First-principles data

| compound | space group | system | method | min. optical phonon freq. at Γ (imag. as negative) [1/cm] |
|---|---|---|---|---|
| Co₄NiPdY₆ | I4/mmm | +2.4% [100] uniaxial strain | r2SCAN | 63.75 |
| H₂ILa | R-3m | - | PET-MAD-S 1.6+D3(BJ) (machine-learned potential) | 35.68 |
| LiLa2CuO2Se2 | P-4m2 | - | PBEsol+D3(BJ) | 86.25 |
| ordered Al₀.₅Ga₀.₅NbSb | P-4m2 | - | r2SCAN | 97.60 |